With r2SCAN, we obtain for Ba3SrMn2O6 (C2) a mean distance between the manganese site and the 4 closest atoms of 1.974 angstrom.